compound & space group & system & method & remark & result \\
\hline
monoclinic SnHfGe$_{2}$O$_{7}$ & C2 & - & r2SCAN & - & n for E ∥ (θ = 9° from z, φ = 180° from x) 1.993; refractive index for light polarized along the b axis 2.029; n for E ∥ (θ = 81° from z, φ = 0° from x) 2.078 \\
tetragonal RuNiSr$_{2}$O$_{6}$ & I4/m & - & r2SCAN+U & - & imaginary part of the dielectric constant due to interband transitions at 3 eV 4.2; imaginary part of the dielectric constant due to interband transitions at 5 eV 3.8 \\
tetragonal NiOBr & P4/nmm & - & r2SCAN+U+rVV10 & - & imaginary part of the dielectric constant due to interband transitions at 3 eV 0.28; imaginary part of the dielectric constant due to interband transitions at 5 eV 0.92 \\
monoclinic ZrO2 & P21/c & La on Zr's site next to Mg on Zr's site & r2SCAN & the host may rearrange around La_Zr–Mg_Zr(0); the host may rearrange around La_Zr–Mg_Zr(-1) & ε(0/−) − E$_{v}$ 0.36 eV \\